DFT results

With rev-vdW-DF2, we obtain for AgAuAl2O4 (C2) a volume of the unit cell (Z = 2) of 264.5 Å³. Calculations on Sr$_2$TiZrO$_6$ (P4/mmm) with rigid-ion Morse (force field) yield a volume of the unit cell of 133.2 Å³, a number of atoms in the cell of 10 and a volume per atom of 13.31 Å³. Calculations on full-Heusler ZrNi$_2$Ga with HSE yield a volume of the unit cell (Z = 4) of 223.1 Å³. With r²SCAN, we obtain for CaAl2TaS6 (P-1) a volume of the unit cell of 1803 Å³ and a number of formula units Z of 8. Calculations on Tl$_2$Pu$_2$HfSe$_6$ (C2/m) with r2SCAN+rVV10 yield a volume of the unit cell (Z = 2) of 667.5 Å³. With PET-OMAD-S (machine-learned potential), we obtain for Au$_3$TaSe$_4$ (P$\bar{4}$3m) a volume of the unit cell of 220.9 Å³ and a number of formula units Z of 1. With r2SCAN+D3(BJ), we obtain for H$_4$NF-I a volume of the unit cell (Z = 2) of 120.4 Å³ and a volume per atom of 10.04 Å³. Calculations on WRu2In (Fm-3m) with HSE12s yield a volume of the unit cell of 242.7 Å³ and a number of atoms in the cell of 16. Calculations on Zn3SeS2 (Cc) with r2SCAN+rVV10 yield a volume of the unit cell of 487.7 Å³, a number of formula units Z of 4 and a volume per atom of 20.32 Å³. Calculations on Ba2FeGeO6 (R-3m) with r2SCAN+U yield a volume of the unit cell (hexagonal axes) of 783.6 Å³, a number of formula units Z of 6 and a volume per atom of 13.06 Å³. Calculations on Ba3CaTi4O12 (Im-3m) with r²SCAN yield a volume of the unit cell of 496.7 Å³, a number of formula units Z of 2 and a volume per atom of 12.42 Å³. With PBE0, we obtain for CsRbCa$_2$Sb$_2$ (P4mm) a volume of the unit cell (6 atoms) of 255.2 Å³. With r2SCAN+D3(BJ), we obtain for TiAg$_4$ (Immm) a volume of the unit cell of 166.0 Å³ and a number of atoms in the cell of 10. Calculations on Nb$_2$Mo$_3$ (R$\bar{3}$m) with r²SCAN yield a volume of the unit cell (hexagonal axes, 15 atoms) of 247.5 Å³ and a volume per atom of 16.50 Å³. With LDA, we obtain for LaInS$_2$ (Amm2) a volume of the unit cell (8 atoms) of 178.6 Å³. With BLYP, we obtain for Pb3BiO6 (R-3) a volume of the unit cell (hexagonal axes, 30 atoms) of 531.7 Å³. With N12, we obtain for AuIrO$_2$ (P6$_3$/mmc) a volume of the unit cell of 104.2 Å³ and a number of atoms in the cell of 8. Calculations on Ca$_6$TeS$_5$ (C2/m) with HSE yield a volume of the unit cell (Z = 2) of 591.1 Å³. Calculations on W$_3$PtC$_2$ (P$\bar{6}$m2) with r²SCAN yield a volume of the unit cell of 145.7 Å³ and a number of atoms in the cell of 12. With HSE, we obtain for LiCuZnAl$_2$S$_5$ (C222$_1$) a volume of the unit cell (Z = 4) of 772.0 Å³. With HSE, we obtain for LaLuTiO$_5$ (Pnma) a volume of the unit cell (Z = 4) of 449.6 Å³. Calculations on C16 Zr$_2$Fe with GGA-PBEsol yield a volume of the unit cell (12 atoms) of 215.5 Å³. With r2SCAN+rVV10, we obtain for RbTmSnCl6 (P312) a volume of the unit cell of 295.4 Å³ and a number of atoms in the cell of 9. With GGA-PBEsol, we obtain for MoWC (Pmn2$_1$) a volume of the unit cell of 73.40 Å³ and a number of formula units Z of 2. With PBE+SOC, we obtain for gallium phosphide a volume of the unit cell of 169.9 Å³, a number of atoms in the cell of 8 and a volume per atom of 21.24 Å³. With r²SCAN, we obtain for tin dioxide (P6$_2$22) a volume of the unit cell of 205.7 Å³, a number of atoms in the cell of 9 and a volume per atom of 22.85 Å³. With GGA-PBEsol, we obtain for Mn$_4$Ru$_2$Al$_3$Ga$_3$ (I4/mmm) a volume of the unit cell of 307.1 Å³ and a number of atoms in the cell of 24. With AM05, we obtain for Cs$_2$VOF$_5$ (I4mm) a volume of the unit cell of 372.0 Å³, a number of atoms in the cell of 18 and a volume per atom of 20.67 Å³. With MACE-MPA-0 (machine-learned potential), we obtain for ordered In$_{0.5}$Al$_{0.5}$N (P3m1) a volume of the unit cell of 158.6 Å³ and a number of atoms in the cell of 12. Calculations on Pt$_2$SnGeSe$_2$ (P2$_1$) with GGA-PBEsol yield a volume of the unit cell (12 atoms) of 232.8 Å³. Calculations on BeCd2ZnSe4 (Pm) with MACE-MPA-0 (machine-learned potential) yield a volume of the unit cell (8 atoms) of 200.2 Å³ and a volume per atom of 25.02 Å³. Calculations on cordylite (NaBaCe$_2$(CO$_3$)$_4$F) with r2SCAN+U yield a volume of the unit cell of 516.2 Å³, a number of formula units Z of 2 and a volume per atom of 12.29 Å³.